Simulation summary

Calculations on CdCuAgSiS4 (space group I-4, tetragonal) with r2SCAN (remark: signs depend on the cell's orientation) yield a nonlinear optical coefficient d31 of 7.46 pm/V and a nonlinear optical coefficient d14 of 4.91 pm/V.

With HSE06, we obtain for AgLi2AsSe4 (space group I-42m, tetragonal) a CBM effective mass of 0.48 mₑ.

Calculations on holes in TaLi3O4 (space group P2/c, monoclinic) with HSE06 + spin-orbit coupling yield a thermopower at 300 K for a doping level of 1e+18 cm⁻³ of 686 uV/K, a thermopower at 300 K for a doping level of 1e+19 cm⁻³ of 488 uV/K, a thermopower at 300 K for a doping level of 1e+20 cm⁻³ of 295 uV/K and a thermopower at 300 K for a doping level of 1e+21 cm⁻³ of 134 uV/K.

Calculations on ScZrFe10 (space group Pmmm) with r2SCAN yield an average partial charge on scandium by Bader partitioning of 1.60 e, an average partial charge on zirconium by Bader partitioning of 1.61 e and an average partial charge on iron by Bader partitioning of -0.32 e.

Calculations on CrPO4F (space group P-1, triclinic) with r²SCAN+U shifted to the HSE06 gap yield a calculated absorption edge offset above Eg of 0.00 eV, a direct absorption edge (α = 10 μm⁻¹) of 1.68 eV, a coefficient of direct absorption for 589 nm light of 23 per μm and an ideal solar conversion efficiency of a 0.5 micron thick PV cell without phonon-assisted absorption of 31.6 %.

With r²SCAN + spin-orbit coupling, we obtain for CB electrons in GaInAg2Te2Se2 (space group C2, monoclinic) (remark: The undoped crystal's own electrons and holes change the coefficient by 10 μV/K or more up to 10¹⁸ per cm³ at 900 K, and the second set's often at heavier doping and lower temperature too. Those values hang on the gap, and on giving electrons and holes the same relaxation time. r2SCAN usually makes a gap too narrow. HSE06 gives these bands a gap of 0.99 eV) a (S²σ/τ)_max at T = 300 K of 1.0 ×10¹⁰ W/(m K² s), a (S²σ/τ)_max at T = 600 K of 2.9 ×10¹⁰ W/(m K² s) and a (S²σ/τ)_max at T = 900 K of 5.5 ×10¹⁰ W/(m K² s).

Calculations on In3CuP2S2 (space group P-4m2, tetragonal) with r2SCAN yield an electron effective mass in the ab plane of 0.094 mₑ and an effective electron mass in the c direction of 0.074 mₑ.

With PBEsol+SOC, we obtain for CuEuOSe (space group P4/nmm, tetragonal) a density of states within about 0.2 eV of the Fermi energy of 1.391 states/eV per atom, a max. atomic spin moment ms of 6.125 μB and a maximum magnitude of the site-projected orbital moment of 1.084 μB.

With MACE-MPA-0 (machine-learned potential), we obtain for Al2Ti5Mg (space group Cmmm, orthorhombic) an E_form of -0.17 eV per atom.

Calculations on VSbO2F6 (space group P-1, triclinic) with r²SCAN+rVV10 yield a mean V Bader volume of 6.6 Å^3, a mean Sb Bader volume of 8.4 Å^3, a mean O Bader volume of 14.0 Å^3 and a mean F Bader volume of 14.2 Å^3.

With r²SCAN+U, we obtain for BaMnTeO6 (space group P312) a calculated density of 5.23 g/cm³ and a formation energy with respect to competing phases of -70 meV/atom.

With r²SCAN+rVV10, we obtain for Ca6PN (space group C2/m, monoclinic) a mean Ca Bader volume of 26.8 Å^3, a mean P Bader volume of 44.9 Å^3 and a mean N Bader volume of 23.2 Å^3.

Calculations on Al2ZnMgSc4 (space group R-3m, rhombohedral) with r2SCAN yield an average partial charge on scandium by Bader partitioning of 1.29 e, an average partial charge on magnesium by Bader partitioning of 1.26 e, an average partial charge on zinc by Bader partitioning of -1.39 e and an average partial charge on aluminum by Bader partitioning of -2.51 e.

With r2SCAN, we obtain for TiLiCsS3 (space group Cmcm, orthorhombic) a Cs 5p electron count per atom (filled states) of 6.0, a DOS-weighted average of E − E_VBM over occupied Cs 5p states of -7.35 eV, a Ti 3d electron count per atom (filled states) of 2.6, a S 3p electron count per atom (filled states) of 4.9 and a DOS-weighted average of E − E_VBM over occupied S 3p states of -1.81 eV.

With r²SCAN+rVV10, we obtain for a MoCrY2CSi2(0 1 0) slab (space group Cm, monoclinic) (9.3 Å thick film) a vacuum work function of 3.90 eV.

With r2SCAN, we obtain for Zr4Ag3 (space group I4/mmm) (remark: metallic, and in good metals electrons carry most of the heat) a Pugh's ratio B/G of 2.62, a vl of 4.61 km/s, a S-wave velocity VS of 2.32 km/s, an average sound velocity of 2.60 km/s, a Debye characteristic temperature of 282 K and a minimum lattice thermal conductivity κ_min of 0.68 W/mK.

Calculations on V2GeC MAX phase with r2SCAN yield an E_form of -0.54 eV per atom.

With PET-OMAD-S (machine-learned potential), we obtain for PdSO4 (space group C2/c, monoclinic) (remark: without LO-TO splitting) a top zone-centre optical mode of 1113 cm⁻¹.

With r²SCAN+rVV10, we obtain for SnHgNa2S4 (space group I-4, tetragonal) (remark: with most of the surface rearranged) an elongation of the equilibrium morphology of 1.01, a flatness of the equilibrium crystal shape of 1, a relative area of the most exposed facet family in the Wulff construction of 75 %, an average surface energy γ_avg of the Wulff particle of 0.39 J m-2, a formation energy E_f of 5 nm NPs of -0.704 eV per atom and a particle sphericity from the Wulff construction of 0.91.

With r²SCAN+U, we obtain for CoF3 (space group I4/mcm, tetragonal) an AFM ordering temperature (TN) of 553 K, a mean-field ordering temperature of 802 K, a Weiss temperature θW of -901 K, a magnon bandwidth of 104 meV and a maximum magnon propagation speed of 34 km/s. When CoF3 (R-3c) is measured, the Néel temperature is 460 K (Mössbauer spectroscopy).

Calculations on KCaTmBr6 (space group P-31c) with r²SCAN+rVV10 yield a splitting of the top two valence bands of 0.00 eV.

Calculations on ordered PtGe0.5Si0.5 (space group P21/m, monoclinic) with r2SCAN yield an EFG Vzz (Ge) of -7.15 ×10²¹ V/m², an EFG asymmetry parameter η at the Ge site of 0.99, a magnitude of CQ(Ge) of 33.9 MHz, a position of the highest-frequency peak in the germanium NQR spectrum of 5.17 MHz, an EFG Vzz (Si) of -3.04 ×10²¹ V/m² and an EFG asymmetry parameter η at the Si site of 0.78.

Calculations on a Ba7FeB6O18(0 0 1) slab (space group P-1, triclinic) (terminated by Ba over 3 O and, on the other side, terminated by BO over BaO2) with r2SCAN yield a mean surface energy γ of 0.69 J m-2, an occupied surface-state energy relative to the VBM of 0.31 eV and a mean direction-averaged surface stress (tensile positive) of -0.3 N/m.

Calculations on C24H20BNa (space group I-42m, tetragonal) with r²SCAN+rVV10 yield a magnitude of CQ(B) of 0.087 MHz and a position of the highest-frequency peak in the boron NQR spectrum of 0.044 MHz.